Calculated properties

Within r²SCAN+rVV10, La₂Y₂CBi₂ [I4/mmm, No. 139] is found to have a total m_s (with SOC) of 1.49 μB per formula unit.